Calculated properties

Task: estimate the optB88-vdW result for GaSc3O6 (space group R3).
Answer: unit cell volume (hexagonal axes) 341.7 Å³, number of atoms in the cell 30 and volume per atom 11.39 Å³

Task: estimate the r2SCAN result for LiTa4N3 (space group R-3m).
Answer: conventional cell volume (hexagonal axes) 301.9 Å³, number of formula units Z 3 and volume per atom 12.58 Å³

Q: What does MACE-MPA-0 (machine-learned potential) give for Au3InSb (space group P-6m2)?
A: The unit cell volume (5 atoms) is 115.1 Å³.

Q: What does BEEF-vdW give for K2CuF2Br2 (space group C2/m)?
A: The unit-cell volume is 344.0 Å³ and the number of atoms in the cell is 14.

Q: What does PET-OMat-S (machine-learned potential) give for CaC2N2Se2 (space group C2/c)?
A: The unit cell volume is 550.1 Å³ and the number of atoms in the cell is 28.

Q: What does r2SCAN give for Na2LiCl3 (space group P-3m1)?
A: The volume of the conventional unit cell is 121.4 Å³ and the number of atoms in the cell is 6.

Task: estimate the r2SCAN result for La4Co2ZnCd2 (space group Pm).
Answer: cell volume V 223.6 Å³, number of formula units Z 1 and volume per atom 24.85 Å³

Q: What does PBEsol give for In2Ga2N3As (space group Cm)?
A: The cell volume V is 253.8 Å³, the number of atoms in the cell is 16 and the volume per atom is 15.86 Å³.